First-principles data

Q: What does r²SCAN give for β-La2WO6 [No. 19]?
A: The one-dimensional rms displacement of La atoms at 0 K is 0.035 angstrom, the one-dimensional rms displacement of W atoms at 0 K is 0.028 angstrom and the one-dimensional rms displacement of O atoms at 0 K is 0.059 angstrom.